Calculated properties

Within r²SCAN, La2RhPtP2 (P-6m2) is found to have a mean La Bader volume of 20.6 Å³, a mean Rh Bader volume of 20.8 Å³, a mean Pt Bader volume of 23.3 Å³ and a mean P Bader volume of 20.2 Å³.
Within r²SCAN, Pd₁₂AlSn₃ (P4/mmm) is found to have a mean Pd Bader volume of 16.4 Å³, a mean Al Bader volume of 7.5 Å³ and a mean Sn Bader volume of 15.4 Å³.
K₃Bi₂PuTe₆ (C2/m) was studied in r²SCAN+rVV10, where its mean K Bader volume equals 22.6 Å³, its mean Bi Bader volume equals 26.6 Å³, its mean Pu Bader volume equals 23.8 Å³ and its mean Te Bader volume equals 48.9 Å³.
La3Rh2Ge7 (Cmmm) was studied in r²SCAN, where its mean La Bader volume equals 21.6 Å³, its mean Rh Bader volume equals 20.2 Å³ and its mean Ge Bader volume equals 21.1 Å³.
La2Ni15Au2 (R-3m) was studied in r²SCAN, where its mean La Bader volume equals 18.9 Å³, its mean Ni Bader volume equals 12.2 Å³ and its mean Au Bader volume equals 17.2 Å³.
Within r²SCAN+rVV10, Rb2CeCl4F2 (C2/m) is found to have a mean Rb Bader volume of 27.3 Å³, a mean Ce Bader volume of 16.9 Å³, a mean Cl Bader volume of 32.3 Å³ and a mean F Bader volume of 17.8 Å³.
MoRu6Al5 (Cmmm) was studied in r²SCAN, where its mean Mo Bader volume equals 12.6 Å³, its mean Ru Bader volume equals 20.7 Å³ and its mean Al Bader volume equals 5.1 Å³.
Within r²SCAN+rVV10, CsTlPdBr₄ (Pmmm) is found to have a mean Cs Bader volume of 37.0 Å³, a mean Tl Bader volume of 31.7 Å³, a mean Pd Bader volume of 23.9 Å³ and a mean Br Bader volume of 36.4 Å³.
Within r²SCAN+rVV10, NH₄HPO₃F (P1̄) is found to have a mean N Bader volume of 14.9 Å³, a mean H Bader volume of 2.2 Å³, a mean P Bader volume of 2.9 Å³, a mean O Bader volume of 17.0 Å³ and a mean F Bader volume of 15.1 Å³.
Within r²SCAN, Ba₂AgGeSi₂ (Fmmm) is found to have a mean Ba Bader volume of 28.2 Å³, a mean Ag Bader volume of 26.4 Å³, a mean Ge Bader volume of 28.5 Å³ and a mean Si Bader volume of 25.9 Å³.
Within r²SCAN, Ca2MgBiN (P4/mmm) is found to have a mean Ca Bader volume of 13.6 Å³, a mean Mg Bader volume of 7.3 Å³, a mean Bi Bader volume of 50.0 Å³ and a mean N Bader volume of 21.7 Å³.
Tl₂Ag₂MnO₆ (C2/m) was studied in r²SCAN, where its mean Tl Bader volume equals 16.4 Å³, its mean Ag Bader volume equals 23.8 Å³, its mean Mn Bader volume equals 6.8 Å³ and its mean O Bader volume equals 13.2 Å³.
Within r²SCAN+rVV10, C₅H₇N₉ (Pc) is found to have a mean C Bader volume of 8.2 Å³, a mean H Bader volume of 3.0 Å³ and a mean N Bader volume of 16.0 Å³.
La₂AgSn (P4/mmm) was studied in r²SCAN, where its mean La Bader volume equals 25.4 Å³, its mean Ag Bader volume equals 30.5 Å³ and its mean Sn Bader volume equals 37.3 Å³.
benavidesite (Pb₄MnSb₆S₁₄) was studied in r²SCAN, where its mean Pb Bader volume equals 24.5 Å³, its mean Mn Bader volume equals 12.0 Å³, its mean Sb Bader volume equals 23.1 Å³ and its mean S Bader volume equals 27.4 Å³.
Within r²SCAN+rVV10, K₂Ca₃Cl₈ (C2/m) is found to have a mean K Bader volume of 21.4 Å³, a mean Ca Bader volume of 13.1 Å³ and a mean Cl Bader volume of 36.1 Å³.